Calculated properties

| Crystal | Space group | Method | Minimum pitch between two waveguides at 1550 nm [nm] |
|---|---|---|---|
| CuGa$_2$AsTe$_2$ | #119 | MPB, on r²SCAN+rVV10 with the gap of HSE06 | 1008 |